DFT (r2SCAN) run on Se5 Sr2 Y2 [P2₁/m] finished: total spin moment = 0.00 μB/formula unit
DFT (r2SCAN) run on Ca2 F6 O4 Te1 Y4 [I4/mmm] finished: total spin moment = 0.00 μB/formula unit
PW91 run on Al1 Mn1 Y1 [P4/nmm] (remark: other calculations of this phase find no net moment) finished: total spin moment = 2.33 μB/formula unit
r2SCAN+rVV10 run on PbSnMo2S6 [P1] finished: total spin moment = 0.00 μB/formula unit
r2SCAN+rVV10 run on Be1 Ir1 S2 Sb1 [Pca2₁] finished: total spin moment = 0.00 μB/formula unit
vdW-DF2 run on MoF₅ (molybdenum pentafluoride) [C2/m] finished: total spin moment = 0.00 μB/formula unit
DFT (r2SCAN) run on YAg2ScO4 [P2/c] finished: total spin moment = 0.00 μB/formula unit
HSE03 run on LaYCr2O6 [R3] finished: total spin moment = 0.00 μB/formula unit
DFT (r2SCAN) run on GeNbSe [P4/nmm] finished: total spin moment = 0.00 μB/formula unit
DFT (r2SCAN) run on B4 C4 Li1 Th1 [P4/mnc] finished: total spin moment = 0.00 μB/formula unit
r2SCANh run on Ag1 Cu1 Se2 [P2₁/c] finished: total spin moment = 0.00 μB/formula unit
r2SCAN+rVV10 run on Ba1 Co1 P2 Ru1 [I4̄m2] finished: total spin moment = 0.00 μB/formula unit